When YPt5Sb (space group P4/mmm) is calculated with PBEsol + SOC, the electrical resistivity along the a axis at 300 K is 25 μΩ·cm and the electrical resistivity along the c axis at 300 K is 16 μΩ·cm. When SrAg2Al5 (space group Immm, No. 71) is calculated with r2SCAN meta-GGA, the electrical resistivity along the a axis at 300 K is 9.5 μΩ·cm, the electrical resistivity along the b axis at 300 K is 18 μΩ·cm and the electrical resistivity along the c axis at 300 K is 15 μΩ·cm. When MoCo2B4 (space group Immm) is calculated with r2SCAN meta-GGA, the electrical resistivity along the a axis at 300 K is 11 μΩ·cm, the electrical resistivity along the b axis at 300 K is 9.0 μΩ·cm and the electrical resistivity along the c axis at 300 K is 15 μΩ·cm. When Sc3CuO (space group Cmcm, No. 63) is calculated with r2SCAN meta-GGA, the electrical resistivity along the a axis at 300 K is 70 μΩ·cm, the electrical resistivity along the b axis at 300 K is 270 μΩ·cm and the electrical resistivity along the c axis at 300 K is 96 μΩ·cm. When TmNiGa (space group Pnma, No. 62) is calculated with r2SCAN meta-GGA, the electrical resistivity along the a axis at 300 K is 38 μΩ·cm, the electrical resistivity along the b axis at 300 K is 32 μΩ·cm and the electrical resistivity along the c axis at 300 K is 66 μΩ·cm. In experiments on PrSi (Pnma), the resistivity is 102 μΩ cm (293 K). When PrSi (space group Pnma, No. 62) is calculated with r2SCAN meta-GGA, the electrical resistivity along the a axis at 300 K is 70 μΩ·cm, the electrical resistivity along the b axis at 300 K is 28 μΩ·cm and the electrical resistivity along the c axis at 300 K is 77 μΩ·cm. In the lab, Zr (P63/mmc) shows a resistivity of 42.4 μΩ cm (hcp) and a resistivity of 42.1 μΩ cm (hcp). When alpha-Zr (space group P63/mmc) is calculated with r2SCAN meta-GGA, the electrical resistivity along the a axis at 300 K is 45 μΩ·cm and the electrical resistivity along the c axis at 300 K is 38 μΩ·cm. We ran PBEsol + SOC on Zr4InSnC2 (space group P-6m2) and found that its electrical resistivity along the a axis at 300 K is 16 μΩ·cm and its electrical resistivity along the c axis at 300 K is 42 μΩ·cm. When La3TiSb5 (space group P63/mcm) is calculated with r2SCAN meta-GGA, the electrical resistivity along the a axis at 300 K is 83 μΩ·cm and the electrical resistivity along the c axis at 300 K is 27 μΩ·cm. When TmAl (space group Pbcm, No. 57) is calculated with r2SCAN meta-GGA, the electrical resistivity along the a axis at 300 K is 120 μΩ·cm, the electrical resistivity along the b axis at 300 K is 85 μΩ·cm and the electrical resistivity along the c axis at 300 K is 44 μΩ·cm. We ran GGA-PBEsol on GdNiAl (space group P-62m, No. 189) and found that its electrical resistivity along the a axis at 300 K is 78 μΩ·cm and its electrical resistivity along the c axis at 300 K is 28 μΩ·cm. When breithauptite (NiSb) (space group P63/mmc) is calculated with r2SCAN meta-GGA, the electrical resistivity along the a axis at 300 K is 7.7 μΩ·cm and the electrical resistivity along the c axis at 300 K is 9.9 μΩ·cm. We ran r2SCAN meta-GGA on LaOsGe3 (space group I4mm, No. 107) and found that its electrical resistivity along the a axis at 300 K is 42 μΩ·cm and its electrical resistivity along the c axis at 300 K is 23 μΩ·cm. We ran PBEsol + SOC on SrNiSn3 (space group I4mm) and found that its electrical resistivity along the a axis at 300 K is 19 μΩ·cm and its electrical resistivity along the c axis at 300 K is 26 μΩ·cm. When Pd4Au3In (space group I4/mmm, No. 139) is calculated with r2SCAN meta-GGA, the electrical resistivity along the a axis at 300 K is 4.9 μΩ·cm and the electrical resistivity along the c axis at 300 K is 4.9 μΩ·cm. When TaRh2Zn (space group I4/mmm, No. 139) is calculated with r2SCAN meta-GGA, the electrical resistivity along the a axis at 300 K is 41 μΩ·cm and the electrical resistivity along the c axis at 300 K is 5.7 μΩ·cm.